Simulation summary

Within r2SCAN+U, V5O12 (space group P1) is found to have a switching energy barrier ΔE (upper limit) of 304 meV per atom.